Computed values

V7Ge (Im-3m, no. 229); r²SCAN; unit cell volume 211.7 Å³; number of atoms in the cell 16; volume per atom 13.23 Å³
Ga4TeSe3 (Pm, no. 6); r2SCAN+D3(BJ); unit cell volume 208.6 Å³; number of atoms in the cell 8; volume per atom 26.07 Å³
TiMo3 (Immm, no. 71); r²SCAN; unit cell volume 124.9 Å³; number of formula units Z 2
LaIrGe3 (I4mm, no. 107); r²SCAN; unit cell volume 199.9 Å³; number of atoms in the cell 10
Au3Ag (Pmm2, no. 25); r2SCAN-L; unit cell volume 72.06 Å³; number of formula units Z 1
AgInGeS4 (I-4, no. 82); r²SCAN; unit cell volume (14 atoms) 347.6 Å³
BiVSiO6 (P21/c, no. 14); r2SCAN+rVV10; unit cell volume (Z = 4) 506.5 Å³
KP2 (Fd-3m, no. 227); SevenNet-0 (machine-learned potential); unit cell volume (Z = 8) 459.3 Å³; volume per atom 19.14 Å³
Mg3ZnS4 (Cmmm, no. 65); PET-OMat-S (machine-learned potential); unit cell volume 281.2 Å³; number of atoms in the cell 16; volume per atom 17.58 Å³
Ag5Sn2 (C2/m, no. 12); r²SCAN; unit cell volume 279.2 Å³; number of formula units Z 2
ScCdNi4 (F-43m, no. 216); PBEsol; unit cell volume (24 atoms) 311.5 Å³; volume per atom 12.98 Å³
WIrNi4 (F-43m, no. 216); PBEsol; unit cell volume (Z = 4) 276.9 Å³